Computed values

1. ordered Ge<sub>0.2</sub>Si<sub>0.8</sub>C (space group #160): GFN1-xTB (tight binding) volume of the unit cell (hexagonal axes, 30 atoms) 344.0 Å³
2. Zn<sub>2</sub>AuHf (space group #225): WC volume of the unit cell (Z = 4) 257.0 Å³
3. Mn<sub>2</sub>Ho<sub>5</sub>B<sub>2</sub>C<sub>5</sub> (space group #65): DFT-PBE unit cell volume 393.1 Å³, number of atoms in the cell 28
4. AuBa<sub>2</sub>Sb (space group #225): vdW-DF2 volume of the conventional unit cell (Z = 4) 618.1 Å³
5. Ag<sub>2</sub>Ta (space group #71): DFT-HSE06 cell volume V (Z = 2) 102.9 Å³
6. BaS (space group #194): DFT-PBEsol unit cell volume (Z = 2) 124.5 Å³
7. CdCo2P2 (space group I4/mmm): DFT-r2SCAN unit cell volume (Z = 2) 132.0 Å³
8. TiSnS4 (space group I-4): AM05 cell volume V (12 atoms) 323.9 Å³, volume per atom 26.99 Å³
9. AlIn<sub>2</sub>NAs<sub>2</sub> (space group #164): DFT-PBEsol unit cell volume 106.1 Å³, number of atoms in the cell 6
10. ordered Zr<sub>0.5</sub>Ti<sub>0.5</sub>O<sub>2</sub> (space group #31): PET-OMat-S (machine-learned potential) unit-cell volume 231.7 Å³, number of atoms in the cell 12
11. Na2AuF5 (space group Immm): DFT-r2SCAN unit cell volume 224.3 Å³, number of formula units Z 2, volume per atom 14.02 Å³
12. Ga<sub>2</sub>Ti<sub>6</sub>C (space group #225): PET-OMat-S (machine-learned potential) unit-cell volume 548.8 Å³, number of atoms in the cell 36